monoclinic Pb4AsI5 (100) [C2/m], 9.6 Å film
functional: HSE06
calculated band gap: 1.4 eV

monoclinic C6H4LiNO3 [C2/c]
functional: r²SCAN+rVV10 shifted to the HSE06 gap
lowest photon energy with direct absorption coefficient α_dir ≥ 1 μm⁻¹: 3.94 eV
calculated onset–gap separation (E_onset − E_gap): 0.08 eV
lowest photon energy with direct absorption coefficient α_dir ≥ 10 μm⁻¹: 3.95 eV
direct optical absorption coefficient α at λ = 589 nm: 0.00 per μm
photovoltaic efficiency limit of a 0.5 μm film from direct optical transitions: 0.1 %

cristobalite-type BAsO4 [I-4], B_As defect
functional: r²SCAN with HSE06 band edges
remark: further charges may be stable
FWHM at 300 K of the luminescence from hole capture by a centre of charge -2: 0.73 eV

Na2CN2 [C2/m]
functional: r2SCAN
highest longitudinal-optic (LO) polar mode frequency: 2152 1/cm